Compound  Space group  Case  Functional  Result
AlPdTm  Pnma  (101) surface plane, terminated by TmPd over Tm  r2SCAN  outward shift δz of outer Pd atoms with respect to mid-slab -0.22 Å; outward shift δz of outer Tm atoms with respect to mid-slab -0.12 Å
Sc3Co2Ge3  Cmcm  (010) surface, ending in 2 Sc over 2 Ge  r2SCAN  outward shift δz of outer Sc atoms with respect to mid-slab -0.17 Å
Cr2Hf  Fd-3m  (100) surface plane, terminated by a half layer of Cr over Hf  r2SCAN  outward shift δz of outer Cr atoms with respect to mid-slab 0.04 Å
(H3O)CdCl3  Pnma  (001) surface, ending in H over O  r2SCAN+rVV10  outward shift δz of outer H atoms with respect to mid-slab -1.25 Å